DFT results

Within DFT-r2SCAN, Mg3Pt4Ge4 (space group Immm) is found to have an interband contribution to ε2 at 0.5 eV of 70, an interband contribution to ε2 at 0.75 eV of 42, an interband contribution to ε2 at 1 eV of 30, an interband contribution to ε2 at 1.25 eV of 28, an interband contribution to ε2 at 1.5 eV of 23 and an interband contribution to ε2 at 2 eV of 18. CaAuZnAl2 (space group Imm2) was studied in DFT-r2SCAN, where its interband contribution to ε2 at 3 eV equals 12 and its interband contribution to ε2 at 5 eV equals 4.3. Within DFT-r2SCAN, Y5ZrAs6 (space group C2/m) is found to have an interband contribution to ε2 at 0.5 eV of 2.9, an interband contribution to ε2 at 0.75 eV of 1.0, an interband contribution to ε2 at 1 eV of 2.7, an interband contribution to ε2 at 1.25 eV of 6.6, an interband contribution to ε2 at 1.5 eV of 6.9 and an interband contribution to ε2 at 2 eV of 11. tetragonal Ge2MgTh (space group I4/mmm, #139) was studied in DFT-r2SCAN, where its interband contribution to ε2 at 0.5 eV equals 79, its interband contribution to ε2 at 0.75 eV equals 26, its interband contribution to ε2 at 1 eV equals 28, its interband contribution to ε2 at 1.25 eV equals 19, its interband contribution to ε2 at 1.5 eV equals 22 and its interband contribution to ε2 at 2 eV equals 22. monoclinic Ge4La3Mg2 (space group C2/m, #12) was studied in DFT-r2SCAN, where its interband contribution to ε2 at 3 eV equals 17 and its interband contribution to ε2 at 5 eV equals 7.8. Within DFT-r2SCAN, Hf6Al2N (space group Fm-3m) is found to have an interband contribution to ε2 at 3 eV of 15 and an interband contribution to ε2 at 5 eV of 10. Within DFT-r2SCAN, rhombohedral Ga4IrPd2Sr (space group R-3m, #166) is found to have an interband contribution to ε2 at 3 eV of 7.6 and an interband contribution to ε2 at 5 eV of 7.1. Within DFT-r2SCAN, tetragonal Ag9Al2Sn (space group P4/mmm, #123) is found to have an interband contribution to ε2 at 0.5 eV of 76, an interband contribution to ε2 at 0.75 eV of 32, an interband contribution to ε2 at 1 eV of 31, an interband contribution to ε2 at 1.25 eV of 22, an interband contribution to ε2 at 1.5 eV of 14 and an interband contribution to ε2 at 2 eV of 7.0. Within DFT-r2SCAN, monoclinic NbNiPTa (space group P2_1/m, #11) is found to have an interband contribution to ε2 at 0.5 eV of 47, an interband contribution to ε2 at 0.75 eV of 33, an interband contribution to ε2 at 1 eV of 28, an interband contribution to ε2 at 1.25 eV of 28, an interband contribution to ε2 at 1.5 eV of 29 and an interband contribution to ε2 at 2 eV of 23. Li2AgSn (space group F-43m) was studied in DFT-r2SCAN, where its interband contribution to ε2 at 0.5 eV equals 31, its interband contribution to ε2 at 0.75 eV equals 11, its interband contribution to ε2 at 1 eV equals 3.9, its interband contribution to ε2 at 1.25 eV equals 2.0, its interband contribution to ε2 at 1.5 eV equals 1.3 and its interband contribution to ε2 at 2 eV equals 0.67. hexagonal Al2ILa2 (space group P6_3/mmc, #194) was studied in r²SCAN+rVV10, where its interband contribution to ε2 at 3 eV equals 8.2 and its interband contribution to ε2 at 5 eV equals 7.6. Within DFT-r2SCAN, cubic TiV2W (space group Fm-3m, #225) is found to have an interband contribution to ε2 at 3 eV of 20 and an interband contribution to ε2 at 5 eV of 13. Within DFT-r2SCAN, tetragonal BaGe2Sn2 (space group I4/mmm, #139) is found to have an interband contribution to ε2 at 3 eV of 15 and an interband contribution to ε2 at 5 eV of 5.7. Within DFT-r2SCAN, orthorhombic Au2Zn (space group Cmcm, #63) is found to have an interband contribution to ε2 at 0.5 eV of 56, an interband contribution to ε2 at 0.75 eV of 54, an interband contribution to ε2 at 1 eV of 41, an interband contribution to ε2 at 1.25 eV of 24, an interband contribution to ε2 at 1.5 eV of 16 and an interband contribution to ε2 at 2 eV of 8.1. tetragonal CuPd6Y (space group P4/mmm, #123) was studied in DFT-r2SCAN, where its interband contribution to ε2 at 3 eV equals 16 and its interband contribution to ε2 at 5 eV equals 7.0. SrPdZn (space group P63/mmc) was studied in DFT-r2SCAN, where its interband contribution to ε2 at 0.5 eV equals 42, its interband contribution to ε2 at 0.75 eV equals 19, its interband contribution to ε2 at 1 eV equals 8.0, its interband contribution to ε2 at 1.25 eV equals 12, its interband contribution to ε2 at 1.5 eV equals 16 and its interband contribution to ε2 at 2 eV equals 11. Within DFT-r2SCAN, tetragonal AuCuLaSn2 (space group P4/nmm, #129) is found to have an interband contribution to ε2 at 3 eV of 12 and an interband contribution to ε2 at 5 eV of 7.2. Within DFT-r2SCAN, orthorhombic CeHf2N4 (space group Cmcm, #63) is found to have an interband contribution to ε2 at 3 eV of 6.0 and an interband contribution to ε2 at 5 eV of 7.1. CaZrPd6 (space group P4/mmm) was studied in DFT-r2SCAN, where its interband contribution to ε2 at 3 eV equals 14 and its interband contribution to ε2 at 5 eV equals 7.8. Within DFT-r2SCAN, tetragonal CoHfPt2 (space group I4/mmm, #139) is found to have an interband contribution to ε2 at 0.5 eV of 5.9, an interband contribution to ε2 at 0.75 eV of 12, an interband contribution to ε2 at 1 eV of 16, an interband contribution to ε2 at 1.25 eV of 19, an interband contribution to ε2 at 1.5 eV of 26 and an interband contribution to ε2 at 2 eV of 21. Within DFT-r2SCAN, orthorhombic Al8Pd3Sr3 (space group Immm, #71) is found to have an interband contribution to ε2 at 3 eV of 12 and an interband contribution to ε2 at 5 eV of 4.7. YZrRh2 (space group P4/mmm) was studied in DFT-r2SCAN, where its interband contribution to ε2 at 3 eV equals 11 and its interband contribution to ε2 at 5 eV equals 12. cubic Au2ScSr (space group Fm-3m, #225) was studied in DFT-r2SCAN, where its interband contribution to ε2 at 0.5 eV equals 22, its interband contribution to ε2 at 0.75 eV equals 16, its interband contribution to ε2 at 1 eV equals 8.9, its interband contribution to ε2 at 1.25 eV equals 9.0, its interband contribution to ε2 at 1.5 eV equals 11 and its interband contribution to ε2 at 2 eV equals 9.8. hexagonal BiC2PbSc4 (space group P-6m2, #187) was studied in DFT-r2SCAN, where its interband contribution to ε2 at 3 eV equals 10 and its interband contribution to ε2 at 5 eV equals 8.3.